Q: What does DFT-r2SCAN give for Ba₆Na₂Si₄O₁₅ (space group P2₁/c)?
A: The electron mass (along b) is 0.52 m_e, the electron mass (at 2° from c) is 0.61 m_e and the electron mass (at 2° from the normal to the bc plane) is 0.80 m_e.

Task: estimate the DFT-r2SCAN result for CuTh2(PO4)3 (space group C2/c).
Answer: electron mass (along c) 2.0 m_e, electron mass (along b) 4.0 m_e and electron mass (normal to the bc plane) 16 m_e

Q: What does DFT-r2SCAN give for EuBa₂O₃Br (space group P4/nmm)?
A: The electron mass (in the ab plane) is 4.8 m_e.

Task: estimate the r²SCAN+rVV10 result for Rb₆AsP (space group P-6m2).
Answer: electron mass (in the ab plane) 0.19 m_e and electron mass (along c) 0.12 m_e

Q: What does r²SCAN+U give for NiCuTeO₆ (space group P4₂nm)?
A: The electron mass (in the ab plane) is 0.95 m_e and the electron mass (along c) is 3.0 m_e.

Task: estimate the DFT-r2SCAN result for RbY(SeO4)2 (space group P-3).
Answer: electron mass (in the ab plane) 0.62 m_e and electron mass (along c) 0.70 m_e

Task: estimate the r²SCAN+rVV10 result for C₁₂H₁₀N₄O₃ (space group P-1).
Answer: electron mass (at 5° from [110]) 2.2 m_e, electron mass (at 16° from [1−10]) 4.5 m_e and electron mass (at 5° from the normal to the ab plane) 22 m_e

Task: estimate the DFT-r2SCAN result for Ta₂Bi₄O₁₁ (space group P-1).
Answer: electron mass (along b) 1.6 m_e, electron mass (normal to the ab plane) 2.1 m_e and electron mass (along a) 21 m_e